Simulation summary

At the r²SCAN level, orthorhombic MgAuZn₄ (space group Cmcm) shows a resistivity times mean free path along worst axis of 12.9 ×10⁻¹⁶ Ω m².
According to r²SCAN, tetragonal Mn₂Fe₄Ga₂C (space group P4/mmm) has a resistivity times mean free path along worst axis of 13.7 ×10⁻¹⁶ Ω m² and a spin polarisation of current of 47 %.
At the r²SCAN level, orthorhombic MgTaPt₂ (space group Pmm2) shows a resistivity times mean free path along worst axis of 12.3 ×10⁻¹⁶ Ω m².
At the r²SCAN level, La2TaRh3Ge4 (space group P-4m2) shows a resistivity times mean free path along worst axis of 32.7 ×10⁻¹⁶ Ω m².
At the r²SCAN level, Ca2Ag4ZnGa3 (space group P-4m2) shows a resistivity times mean free path along worst axis of 14.4 ×10⁻¹⁶ Ω m².
At the r²SCAN level, CrMn2CuN (space group P-4m2) shows a resistivity times mean free path along worst axis of 51.1 ×10⁻¹⁶ Ω m².
At the r²SCAN level, orthorhombic Y₂NiAuGa₄ (space group Amm2) shows a resistivity times mean free path along worst axis of 37.9 ×10⁻¹⁶ Ω m².
At the r²SCAN level, orthorhombic RhCuAl₂ (space group Cmme) shows a resistivity times mean free path along worst axis of 93.9 ×10⁻¹⁶ Ω m².